DFT results

| Compound | Space group | Theory | Remark | Net moment per formula unit [μB] |
|---|---|---|---|---|
| MgAu7Sb | No. 38 | r2SCAN+rVV10 | - | 0.00 |
| LiNb2O5 | No. 1 | r²SCAN | - | 0.00 |
| Mn2Ir | No. 63 | r²SCAN | - | 0.00 |
| ScP5 | P21/m | r2SCAN+rVV10 | - | 0.00 |
| Sr3Ni2Ga9 | No. 71 | r2SCAN+rVV10 | - | 0.00 |
| Th2TiIr3Al8 | No. 63 | r²SCAN | the magnetic order is undecided | 1.10 |
| BaNiSi | No. 14 | r²SCAN | - | 0.00 |
| manganese tetrafluoride (MnF4) | No. 88 | r2SCAN+U | the magnetic order is undecided | 0.00 |
| orthorhombic SRO | - | r²SCAN | - | 2.0 |
| Sc15In32SbO72 | No. 143 | r²SCAN | - | 0.00 |
| K4Mn3Br12 | No. 87 | r²SCAN | - | 0.00 |
| Co4AgPdSn2 | No. 160 | PBEsol | another spin order may be lower | 5.41 |
| Ba5Ca | No. 65 | r²SCAN | - | 0.79 |
| MnFeSn | No. 63 | r²SCAN | - | 0.00 |
| Be6SiC4 | No. 111 | r²SCAN | - | 0.00 |
| perovskite NaSbO3 | Pnma | HSE06 | - | 0.00 |
| RbGd3O4F2 | No. 164 | r2SCAN+rVV10 | - | 0.00 |
| LaB5C3NH3 | Cm | HSE06 | - | 0.00 |
| Mg2Fe3Al | No. 166 | r²SCAN | other calculations of this phase find no net moment | 7.18 |
| LiBe4AlN4 | P-3m1 | r²SCAN | - | 0.00 |
| NdCu2Zn2Ga4 | No. 123 | r²SCAN | 4f moments left out | 0.00 |
| InGaSb4 | Pm | r2SCAN+rVV10 | - | 0.00 |
| MoVP2I2 | No. 187 | r²SCAN | doubtful; another spin order may be lower | 3.0 |
| NpBC | Cmcm | r²SCAN | - | 0.00 |